Within r2SCAN+rVV10, GeS4Sb2 (R3m) is found to have a cell volume V (hexagonal axes, Z = 3) of 488.2 Å³ and a volume per atom of 23.25 Å³.

Within GGA-PBE, Ni2TlSe2 (I4/mmm) is found to have a cell volume V (Z = 2) of 209.5 Å³.

CNTi2 (P-3m1) was studied in GGA-PBEsol, where its cell volume V equals 38.62 Å³, its number of formula units Z equals 1 and its volume per atom equals 9.655 Å³.

Within SevenNet-l3i5 (machine-learned potential), Ga4TeSeS2 (Pm) is found to have a cell volume V of 216.1 Å³, a number of formula units Z of 1 and a volume per atom of 27.01 Å³.

Fe3Mn6Se10 (P2) was studied in r²SCAN, where its cell volume V (19 atoms) equals 477.3 Å³.

Within MACE-MPA-0 (machine-learned potential), Ba2AgAl (R3m) is found to have a cell volume V (hexagonal axes) of 528.5 Å³, a number of formula units Z of 3 and a volume per atom of 44.04 Å³.

AuSbSe2 (R-3m) was studied in GGA-PBEsol, where its cell volume V (hexagonal axes, Z = 3) equals 359.7 Å³ and its volume per atom equals 29.97 Å³.

Ag2AlY3 (P-3m1) was studied in LDA, where its cell volume V equals 133.0 Å³ and its number of atoms in the cell equals 6.

InMgScSi (Pmmm) was studied in GGA-PBEsol, where its cell volume V equals 76.06 Å³ and its number of atoms in the cell equals 4.

Within r²SCAN, CuNiTi4 (P4/mmm) is found to have a cell volume V of 89.06 Å³ and a number of formula units Z of 1.

Within r²SCAN, Ni2Sb2Y (P4/nmm) is found to have a cell volume V (Z = 2) of 191.9 Å³.

Within GGA-PBEsol, AsCCd2Cr4 (P-3m1) (remark: not the ground state; doubtful) is found to have a cell volume V (8 atoms) of 105.6 Å³.

ordered Cd0.5Zn0.5S (P-4m2) was studied in PBE+D4, where its cell volume V (4 atoms) equals 89.47 Å³ and its volume per atom equals 22.37 Å³.

AlAsBeTe (R3m) was studied in r²SCAN, where its cell volume V (hexagonal axes, 24 atoms) equals 547.9 Å³.

Within r2SCAN+rVV10, AsPSr3 (P21/c) is found to have a cell volume V of 629.0 Å³ and a number of atoms in the cell of 20.

Within MACE-MPA-0 (machine-learned potential), thortveitite-type cadmium pyroarsenate is found to have a cell volume V of 319.7 Å³, a number of formula units Z of 2 and a volume per atom of 14.53 Å³.